omeiite (OsAs2) (space group Pnnm) by r²SCAN => square root of the per-axis mean-square displacement (MSD) of Os at 298 K 0.048 Å, square root of the per-axis mean-square displacement (MSD) of As at 298 K 0.056 Å